Simulation summary

Q: What does r²SCAN give for Ta2Os3IrAl2 (space group Pn-3m)?
A: The unit-cell volume (Z = 2) is 238.2 Å³ and the volume per atom is 14.89 Å³.

Task: estimate the PBEsol+D3 result for MgZn2O3 (space group I-4m2, No. 119).
Answer: unit-cell volume (Z = 2) 141.2 Å³

Task: estimate the TM result for SrZrAs2O8 (space group C2/m).
Answer: unit-cell volume (Z = 2) 352.3 Å³ and volume per atom 14.68 Å³

Q: What does r²SCAN give for wurtzite gallium antimonide (space group P63mc, No. 186)?
A: The unit-cell volume is 115.4 Å³, the number of atoms in the cell is 4 and the volume per atom is 28.84 Å³.

Q: What does r²SCAN give for Ni3CdInS2 (space group R-3m, No. 166)?
A: The unit-cell volume (hexagonal axes) is 338.3 Å³ and the number of atoms in the cell is 21.

Task: estimate the HISS result for Sr2AuAg (space group P4/mmm).
Answer: unit-cell volume (4 atoms) 120.4 Å³

Task: estimate the GGA-PBEsol result for Rb2AgLaCl6 (space group Fm-3m, No. 225).
Answer: unit-cell volume 1248 Å³ and number of atoms in the cell 40

Q: What does HSEsol give for HfZr3Ga4 (space group Cm)?
A: The unit-cell volume is 298.0 Å³ and the number of formula units Z is 2.

Task: estimate the r²SCAN result for LaCuAs2 (space group P4/nmm, No. 129).
Answer: unit-cell volume 167.0 Å³ and number of atoms in the cell 8

Task: estimate the rigid-ion Morse (force field) result for ordered SrZr0.25Ti0.75O3 (space group Im-3m, No. 229).
Answer: unit-cell volume 505.1 Å³, number of atoms in the cell 40 and volume per atom 12.63 Å³

Q: What does PBE+U give for Mn3Ni3O8 (space group R-3m, No. 166)?
A: The unit-cell volume (hexagonal axes) is 454.9 Å³ and the number of atoms in the cell is 42.

Q: What does r²SCAN+D3(BJ)-ATM give for Zr3NbCu2 (space group P4/mmm)?
A: The unit-cell volume (Z = 1) is 109.1 Å³.

Q: What does GGA-PBEsol give for InAl2As3 (space group I-4m2)?
A: The unit-cell volume is 294.6 Å³ and the number of formula units Z is 2.

Q: What does OFR2 give for Ti3Sn (space group Pm-3m, No. 221)?
A: The unit-cell volume (Z = 1) is 70.42 Å³.

Task: estimate the GGA-PBEsol result for Zr4Ir4FeCoNi2Al4 (space group I-42m, No. 121).
Answer: unit-cell volume 473.3 Å³ and number of atoms in the cell 32

Q: What does r²SCAN give for VMnCo2 (space group Fm-3m)?
A: The unit-cell volume (Z = 4) is 189.9 Å³.

Task: estimate the r²SCAN result for CaCu5 (space group P6/mmm, No. 191).
Answer: unit-cell volume 88.20 Å³ and number of atoms in the cell 6

Task: estimate the r²SCAN+rVV10 result for ZrCo2Al (space group I4/mmm, No. 139).
Answer: unit-cell volume 109.5 Å³ and number of atoms in the cell 8

Task: estimate the r²SCAN+rVV10 result for Fr2BiH (space group I4mm, No. 107).
Answer: unit-cell volume 406.6 Å³ and number of atoms in the cell 8

Task: estimate the DFT-LDA result for GaAl2Sb3 (space group Imm2, No. 44).
Answer: unit-cell volume 337.9 Å³ and number of atoms in the cell 12

Q: What does HSE give for YCuOS (space group P4/nmm, No. 129)?
A: The unit-cell volume is 122.0 Å³, the number of atoms in the cell is 8 and the volume per atom is 15.25 Å³.

Q: What does SevenNet-0 (machine-learned potential) give for AlN (space group F-43m)?
A: The unit-cell volume (Z = 4) is 85.19 Å³.

Task: estimate the r²SCAN+U result for Ba4MnSn3O12 (space group Im-3m, No. 229).
Answer: unit-cell volume (Z = 2) 542.0 Å³ and volume per atom 13.55 Å³

Q: What does GGA-PBE give for ThCr2Si2-type BaRu2As2?
A: The unit-cell volume is 216.9 Å³ and the number of formula units Z is 2.